DFT results

Task: estimate the r2SCAN meta-GGA result for orthorhombic V4CrRu [Cmmm].
Answer: unit cell volume 154.2 Å³ and number of formula units Z 2

Q: What does r2SCAN meta-GGA give for orthorhombic PtPd2 [Cmcm]?
A: The unit cell volume (Z = 4) is 180.0 Å³.